Computed values

Ti-Mo-Co compound TiMoCo4 (F-43m, #216) by EAM (force field) → volume of the unit cell (Z = 4) 313.9 Å³
potassium titanium vanadium fluoride (K4TiVF10) (C2/m, #12) by MACE-MPA-0 (machine-learned potential) → volume of the unit cell (32 atoms) 575.6 Å³, volume per atom 17.99 Å³
VGa (Cmcm) by BEEF-vdW → volume of the unit cell 114.6 Å³, number of formula units Z 4, volume per atom 14.32 Å³
CeSbSe (P4/nmm) by r2SCAN → volume of the unit cell (6 atoms) 163.0 Å³